Computed values

Q: What does PBEsol give for hexagonal ReMoP2 (P6_3/mmc)?
A: The unit-cell volume is 112.1 Å³, the number of atoms in the cell is 8 and the volume per atom is 14.02 Å³.

Task: estimate the HSE03 result for trigonal Ni3Au6Sn2Bi (P3m1).
Answer: cell volume V (Z = 1) 220.5 Å³

Q: What does r²SCAN give for MgO (Pm-3m)?
A: The volume of the conventional unit cell (2 atoms) is 17.92 Å³.

Q: What does r²SCAN give for orthorhombic Ba2TaNbC2N2 (Pmma)?
A: The unit cell volume is 280.0 Å³, the number of formula units Z is 2 and the volume per atom is 17.50 Å³.

Q: What does MACE-MPA-0 (machine-learned potential) give for trigonal BaSn2Te3 (P-3m1)?
A: The conventional cell volume is 219.4 Å³, the number of formula units Z is 1 and the volume per atom is 36.56 Å³.

Task: estimate the LDA result for tetragonal Y2RuMg (P4/mmm).
Answer: unit cell volume (Z = 1) 90.13 Å³ and volume per atom 22.53 Å³

Q: What does LDA give for cubic Ta3W (Pm-3n)?
A: The unit-cell volume (8 atoms) is 137.1 Å³.

Q: What does r²SCAN give for orthorhombic GdNiPb (Pnma)?
A: The conventional cell volume (Z = 4) is 258.0 Å³.

Task: estimate the r²SCAN result for Al4SiO8 (P-4m2).
Answer: unit-cell volume (Z = 1) 115.8 Å³ and volume per atom 8.910 Å³

Q: What does r²SCAN+rVV10 give for orthorhombic Tl2Cu2SnTe4 (Fmm2)?
A: The cell volume V (Z = 4) is 1021 Å³.

Q: What does PBEsol give for orthorhombic ordered Ta0.25Nb0.75N (Imm2)?
A: The unit-cell volume (16 atoms) is 170.2 Å³ and the volume per atom is 10.64 Å³.

Q: What does r²SCAN give for rhombohedral Al3B2N4Sb (R3m)?
A: The unit cell volume (hexagonal axes, Z = 3) is 342.2 Å³.

Q: What does rVV10 give for monoclinic Sn2Ge2Se2TeS (Pm)?
A: The volume of the unit cell is 221.9 Å³ and the number of formula units Z is 1.

Q: What does PET-OMat-S (machine-learned potential) give for monoclinic Pb3Si3C4Ge2 (Cm)?
A: The unit cell volume is 434.2 Å³ and the number of atoms in the cell is 24.

Task: estimate the LAK result for CsCl-type MgPd (Pm-3m).
Answer: volume of the unit cell (2 atoms) 32.95 Å³

Q: What does MACE-MPA-0 (machine-learned potential) give for orthorhombic Sc3ZrN4 (Cmmm)?
A: The volume of the conventional unit cell is 186.2 Å³ and the number of atoms in the cell is 16.

Task: estimate the SevenNet-l3i5 (machine-learned potential) result for tetragonal TiNb2Mn3 (P4/mmm).
Answer: cell volume 84.05 Å³ and number of formula units Z 1

Task: estimate the HSEsol result for wurtzite CdSe (P6_3mc).
Answer: conventional cell volume (Z = 2) 111.7 Å³

Task: estimate the WC result for Zr3Se2S (R32).
Answer: unit cell volume (hexagonal axes) 342.9 Å³, number of formula units Z 3 and volume per atom 19.05 Å³

Q: What does r²SCAN give for monoclinic Ir2Co2NiAl5 (P2/m)?
A: The cell volume is 123.0 Å³ and the number of formula units Z is 1.

Task: estimate the r²SCAN result for orthorhombic Sr6Au5As (Immm).
Answer: unit cell volume (24 atoms) 665.0 Å³ and volume per atom 27.71 Å³

Task: estimate the r²SCAN result for cubic RbBaBi2O6 (Fm-3m).
Answer: unit cell volume 631.2 Å³ and number of formula units Z 4

Task: estimate the r²SCAN result for Ga4P3Bi (P-43m).
Answer: cell volume (Z = 1) 182.1 Å³

Q: What does r²SCAN+D3(BJ) give for cubic CdS (F-43m)?
A: The unit cell volume (8 atoms) is 199.7 Å³.